Calculations on VMnAs in No. 129 with r2SCAN meta-GGA yield a unit-cell volume (6 atoms) of 89.58 Å³. With SevenNet-0+D3(BJ) (machine-learned potential), we obtain for ordered MgHf<sub>0.5</sub>Ti<sub>0.5</sub>O<sub>3</sub> in No. 146 a unit-cell volume (hexagonal axes, 60 atoms) of 649.8 Å³. With SevenNet-0 (machine-learned potential), we obtain for Mg<sub>2</sub>TiPb in No. 12 a unit-cell volume of 171.2 Å³ and a number of atoms in the cell of 8. Calculations on InGa<sub>3</sub>Al<sub>2</sub>N<sub>6</sub> in No. 8 with PET-OMAD-S (machine-learned potential) yield a unit-cell volume (24 atoms) of 280.6 Å³. Calculations on AuPdCo6In4 in P3m1 with GGA-PBEsol yield a unit-cell volume of 174.1 Å³ and a number of formula units Z of 1. Calculations on ScBe<sub>2</sub>B in No. 63 with r2SCAN meta-GGA yield a unit-cell volume of 173.0 Å³ and a number of formula units Z of 4. With DFT-LDA, we obtain for TiIrRuCu in No. 47 a unit-cell volume of 52.39 Å³ and a number of atoms in the cell of 4. Calculations on ordered BaZr<sub>0.5</sub>Ti<sub>0.5</sub>O<sub>3</sub> in No. 123 with GGA-PBEsol yield a unit-cell volume of 137.2 Å³ and a number of atoms in the cell of 10. With HSE06 hybrid DFT, we obtain for chalcopyrite ZnGeP<sub>2</sub> a unit-cell volume (Z = 4) of 321.8 Å³. With N12, we obtain for Rh7Zn in Fm-3m a unit-cell volume of 436.1 Å³ and a number of formula units Z of 4. Calculations on ordered GeS<sub>0.5</sub>Se<sub>1.5</sub> in No. 5 with PET-OMat-S (machine-learned potential) yield a unit-cell volume (24 atoms) of 693.5 Å³. With r2SCAN+D3(BJ), we obtain for ZrTiSe4 in P2/m a unit-cell volume of 142.1 Å³, a number of formula units Z of 1 and a volume per atom of 23.68 Å³.